Computed values

Task: estimate the HISS result for tetragonal CdAg₂GeTe₄ (#82).
Answer: calculated VBM–CBM gap 1.2 eV

Task: estimate the r2SCAN result for orthorhombic CuCo₂Mg₂O₅ (#38).
Answer: density 5.071 g/cm3, ⟨dNN⟩ 1.898 angstrom, cell parameter a 2.856 angstrom, b-axis length 4.040 angstrom, unit-cell edge length c 17.60 angstrom and average nearest-neighbor distance at the 8-coordinate Mg site 2.333 angstrom

Q: What does r²SCAN+rVV10 with HSE06 band edges give for a HoTl(110) (Pm3̄m) contact to SrTa₂O₆(001) (Pnma) (remark: this method failed a lab check: a barrier's change between two metals on one substrate; 4f levels left out)?
A: The n-type SBH is 0.211 eV and the p-type SBH is 4.59 eV.

Q: What does r2SCAN give for the (110) surface plane of cubic CdLu₂S₄ (#227) (top layer half a plane of Lu, then S)?
A: The γ_surf is 1.0 J m⁻².

Task: estimate the r2SCAN result for monoclinic AlLaGeO₅ (#15).
Answer: magnitude of e²qQ/h at the Al site 16.9 MHz, maximum aluminum nuclear quadrupole resonance (NQR) frequency 4.88 MHz, germanium electric field gradient (Vzz) 3.04 ×10²¹ V/m², EFG asymmetry (Ge) 0.04, magnitude of e²qQ/h at the Ge site 14.4 MHz and maximum germanium nuclear quadrupole resonance (NQR) frequency 2.40 MHz

Task: estimate the r2SCAN result for rhombohedral Al₄Zr₂C₅ (#166).
Answer: imaginary part of the interband dielectric function at 0.5 eV 9.8, imaginary part of the interband dielectric function at 0.75 eV 5.0, imaginary part of the interband dielectric function at 1 eV 6.7, imaginary part of the interband dielectric function at 1.25 eV 9.6, imaginary part of the interband dielectric function at 1.5 eV 9.6 and imaginary part of the interband dielectric function at 2 eV 14

Q: What does r2SCAN give for orthorhombic Mn₂SrS₄ (#43) (at 600 K)?
A: The median mean free path Λ of thermal energy carriers is 15 nm, the median velocity of the phonons responsible for heat conduction is 2.2 km/s and the median heat-carrier lifetime is 6.5 ps.

Q: What does r2SCAN give for ZnTl2SnP4 (I-42m)?
A: The lowest zone-centre optic mode frequency (negative when imaginary) is 52.45 1/cm.

Q: What does r²SCAN+rVV10 with HSE06 band edges give for a vacancy on the polonium sublattice in monoclinic CsSbPo₂ (#14) (site 4e at 0.14 0.76 0.54, in the growth that favours it most)?
A: The formation energy at the VBM for charge state +2 is 0.02 eV.

Task: estimate the HSE06 + SOC result for electrons in tetragonal GaCu₂BSe₄ (#82).
Answer: peak relaxation-time-normalized power factor at 300 K with S at least 100 μV K⁻¹ in absolute value 1.6 ×10¹⁰ W/(m K² s), peak relaxation-time-normalized power factor at 600 K with S at least 100 μV K⁻¹ in absolute value 13 ×10¹⁰ W/(m K² s) and peak relaxation-time-normalized power factor at 900 K with S at least 100 μV K⁻¹ in absolute value 33 ×10¹⁰ W/(m K² s)

Q: What does HSE06 + SOC give for hexagonal Ag₂Ba₂SbP (#187)?
A: The intrinsic Seebeck coefficient along the a axis at 300 K is 240 μV K⁻¹, the intrinsic Seebeck coefficient along the a axis at 600 K is 100 μV K⁻¹, the intrinsic Seebeck coefficient along the a axis at 900 K is 65 μV K⁻¹, the intrinsic Seebeck coefficient along the c axis at 600 K is -61 μV K⁻¹ and the intrinsic Seebeck coefficient along the c axis at 900 K is -71 μV K⁻¹.

Q: What does r²SCAN+rVV10 give for a random alloy of Pb0.622Zn0.378Se (Fm-3m) (remark: The cell didn't keep the structure that is given, since its atoms moved up to 1.2 Å from their sites, so its values are those of a distorted form)?
A: The ⟨Pb–Se⟩ bond length is 3.11 angstrom and the ⟨Zn–Se⟩ bond length is 2.94 angstrom.

Q: What does HSE06 + SOC give for electrons in alpha-P₃N₅ (#15)?
A: The Seebeck coefficient α for a doping density of 1e+18/cm³ at 900 K is -723 μV K⁻¹, the Seebeck coefficient α for a doping density of 1e+19/cm³ at 900 K is -525 μV K⁻¹ and the Seebeck coefficient α for a doping density of 1e+20/cm³ at 900 K is -327 μV K⁻¹.

Task: estimate the r2SCAN result for tetragonal TlHgMg₂Li₄ (#115).
Answer: average QTAIM charge of Li 0.85 e, average QTAIM charge of Mg 1.22 e, average QTAIM charge of Hg -2.95 e and average QTAIM charge of Tl -2.88 e

Task: estimate the GFN1-xTB (tight binding) result for h-BN (P63/mmc) (+1.5% shear strain between [0001] and [1-100]).
Answer: lowest zone-centre optic mode frequency (negative when imaginary) 11.45 1/cm

Q: What does r²SCAN+rVV10 give for triclinic C₃₆H₂₈N₂NiO₂ (#2)?
A: The nearest-neighbour H–C distance is 1.08 angstrom, the nearest-neighbour C–O distance is 1.29 angstrom, the nearest-neighbour N–C distance is 1.31 angstrom, the nearest-neighbour C–C distance is 1.36 angstrom and the nearest-neighbour Ni–O distance is 1.82 angstrom.

Task: estimate the PBE result for cotunnite-type SrH₂.
Answer: E_form -0.5 eV per atom
Experimentally, SrH2 (Pnma) has a formation enthalpy of -177 kJ/mol (α, PbCl2 type, 298 K).

Task: estimate the GAM result for a neutral vacancy on the tantalum sublattice in tetragonal Ta₂CaBaO₆ (#123) (40-atom cell).
Answer: DOS near EF (about ±0.4 eV) 0.147 states/eV per atom

Q: What does r2SCAN give for trigonal IrHgCsF₆ (#149)?
A: The cesium electric field gradient (Vzz) is -7.72 ×10²¹ V/m², the EFG asymmetry (Cs) is 0.00, the magnitude of e²qQ/h at the Cs site is 0.640 MHz, the maximum cesium nuclear quadrupole resonance (NQR) frequency is 0.137 MHz, the fluorine electric field gradient (Vzz) is 13.1 ×10²¹ V/m² and the EFG asymmetry (F) is 0.74.

Task: estimate the optB88-vdW result for the (112̄0) surface plane of rhombohedral RuLa₂Si (#160) (8.4 Å film).
Answer: calculated VBM–CBM gap 0.0 eV

Q: What does r²SCAN shifted to the HSE06 gap give for Sm2DyYN4 (P2/m)?
A: The n(589 nm) nearly ⊥ ab is 2.82, the index of refraction for b-polarized light (589 nm) is 2.83 and the principal refractive index at 589 nm (4° from a) is 2.84.

Task: estimate the r2SCAN result for BaNiCuZn (R3m).
Answer: L* value 80, colour parameter a* 2, CIE b* 2 and chroma (C*ab) 2

Task: estimate the r²SCAN+rVV10 and r²SCAN result for cubic GeAs₄Se₈ (#216).
Answer: highest longitudinal piezoelectric constant e 0.30 C m⁻², maximum longitudinal piezoelectric strain coefficient 13.4 pC/N, largest shear piezoelectric modulus d 23.2 pC/N, magnitude of dh 0.0 pC/N, piezoelectric voltage constant g33 maximized over crystal orientation 50.1 mV m/N and square of the maximum thickness-mode electromechanical coupling factor 0.6 %

Q: What does r2SCAN give for rhombohedral Ti₃La₄O₁₂ (#148)?
A: The highest polar longitudinal optical phonon frequency is 743 1/cm.

Q: What does r2SCAN give for a neutral vacancy on the nitrogen sublattice in rhombohedral ZrSc₄N₄ (#166) (N-rich)?
A: The defect formation energy is 4.2 eV.

Q: What does r²SCAN+rVV10 give for amorphous As7S73Te20 (remark: a learned potential made the glass)?
A: The static dielectric constant ε0 is 12.1.

Task: estimate the r2SCAN result for orthorhombic Be₄Ge₃O₁₀ (#31).
Answer: modulus of elasticity in shear 148 GPa and Young's modulus of elasticity 366 GPa

Task: estimate the HSE06 result for a magnesium atom occupying a scandium lattice site in orthorhombic InScTe₃ (#36).
Answer: acceptor ionization energy (-1/0) 0.03 eV and charge-state transition level (-1/0) under the CBM 1.13 eV

Task: estimate the r2SCAN result for monoclinic Nb₂ScZnN₅ (#10).
Answer: density 5.31 g/cm3, E_hull (compound itself excluded from the hull) 53 meV per atom and E_coh 5.85 eV per atom

Task: estimate the HSE06 result for orthorhombic NbCa₃As₃O (#62).
Answer: calculated minimum direct band gap 1.82 eV and calculated band gap with SOC 1.77 eV

Task: estimate the r2SCAN result for orthorhombic Ga₄Nb₃Ti (#31).
Answer: average QTAIM charge of Ti 1.03 e, average QTAIM charge of Nb 0.51 e and average QTAIM charge of Ga -0.64 e

Task: estimate the r2SCAN result for a random alloy of V₀.₅Nb₀.₅ (#229).
Answer: atomic volume 16 Å3/atom